crystal  symmetry  system  theory  energy of formation with atoms fixed at their unrelaxed positions [eV]  change in total magnetic moment [μB]
rhombohedral InSiTe  R-3m  neutral missing Te atom (v<sub>Te</sub>), tellurium chemical potential at its upper limit  r2SCAN+rVV10  2.46  0.0